First-principles data

Formula, Symmetry, Functional, Result
Pd2CuSn, #225, r²SCAN, volume of the unit cell (16 atoms) 246.1 Å³; volume per atom 15.38 Å³
C12H13ClN2O, #31, r2SCAN+rVV10, unit-cell volume (58 atoms) 573.6 Å³; volume per atom 9.890 Å³